r²SCAN+rVV10 gives the AlN(11−20)–Al(111) interface an interfacial distance of 2.10 Å.

r²SCAN+rVV10 predicts that the NaTaO₃(120)–Rh(001) interface has an interfacial distance of 1.43 Å.

r²SCAN+rVV10 predicts that the Ca-terminated CaZrO₃(010)–Co(0001) interface has an interfacial distance of 2.42 Å.

r²SCAN+rVV10 predicts that the Li₂O(111)–Pt(111) interface has an interfacial distance of 2.44 Å.

r²SCAN+rVV10 predicts that the SrMoO₃(110)–Ca(111) interface has an interfacial distance of 1.16 Å.

r²SCAN+rVV10 gives the Sn-terminated CaSnO₃(010)–Pt(001) interface an interfacial distance of 2.00 Å.

r²SCAN+rVV10 gives the YVO₄(110)–Ni(111) interface an interfacial distance of 1.49 Å.

r²SCAN+rVV10 gives PdSe₂ monolayer/TaN(100) (remark: the sheet didn't stay whole) an interlayer distance of 2.54 Å, a work function Φ of the contact of 3.14 eV and a vacuum level shift on adding the 2D layer of 1.94 eV.

r²SCAN+rVV10 gives the Mo₂C(101)–CuPd(110) interface an interfacial distance of 1.88 Å.

r²SCAN+rVV10 gives Al(111) on MgO(001) (rock salt structure) an interfacial distance of 2.61 Å.

r²SCAN+rVV10 gives the brookite-type TiO₂(001)–Os(0001) interface an interfacial distance of 2.08 Å.

r²SCAN+rVV10 predicts that the ThO₂(111)–Mo(110) interface has an interfacial distance of 1.71 Å.